crystal & symmetry & functional & result \\
\hline
SrInAs & P3m1 & PET-OMat-S (machine-learned potential) & unit cell volume (Z = 1) 92.46 Å³ \\
calcium stannate (CaSnO3) & Cmcm & DFT-r2SCAN & unit cell volume 243.6 Å³; number of atoms in the cell 20 \\
PtHgS2 & P3m1 & r2SCANh & unit cell volume 96.66 Å³; number of atoms in the cell 4 \\
SbO & Pm-3m & DFT-PBE & unit cell volume 103.0 Å³; number of formula units Z 3; volume per atom 17.17 Å³ \\
hcp lanthanum & - & DFT-r2SCAN & unit cell volume (2 atoms) 75.97 Å³ \\
Cs2RaNb2O7 & C2/m & DFT-r2SCAN & unit cell volume (Z = 2) 408.5 Å³ \\
ZrTiPbN2 & Cmcm & BEEF-vdW & unit cell volume (20 atoms) 367.1 Å³ \\
LaFe4P12 & Im-3 & DFT-r2SCAN & unit cell volume (34 atoms) 475.3 Å³ \\